First-principles data

Ruddlesden-Popper Sr2TiO4 in I4/mmm, no. 139 by r2SCAN+rVV10 => electron effective mass 0.67 m0
Al1 Ga9 In2 S9 Se3 in P31m, no. 157 by PBE+D3(BJ) => electron effective mass 0.18 m0
Ba1 Te3 in P-42_1m, no. 113 by DFT (LDA) (remark: doubtful: the cells may differ in a second way, such as a distortion that only some of them made, so their differences needn't come from the stated change) => electron effective mass 0.16 m0
wurtzite AlN in P63mc, +3.6% shear strain between [0001] and [11-20] by GLLB-SC => electron effective mass 0.32 m0
α-Si3N4 in P31c, no. 159, -0.5% biaxial strain in the (0001) plane by PBE+D3(BJ) => electron effective mass 0.71 m0 [expt.: Si3N4 (amorphous): electron mass = 0.5 m_e (film, approximate value)]
c-BN, +2% biaxial strain in the (001) plane by non-SCC DFTB (tight binding) => electron effective mass 0.59 m0
Br2 Ca2 P2 Th1 in R-3m, no. 166 by HSE06 with spin-orbit coupling where it matters => electron effective mass 0.66 m0
NaCl-type BaTe, -2% biaxial strain in the (001) plane by DFT-PBEsol (remark: doubtful) => electron effective mass 0.32 m0